First-principles data

With BEEF-vdW, we obtain for Zn$_{2}$AuNiSr (Cmcm) (remark: doubtful) a mixing enthalpy with respect to I4/mmm SrAu$_{2}$Zn$_{2}$ and I4/mmm SrNi$_{2}$Zn$_{2}$ of -8.616 meV/atom.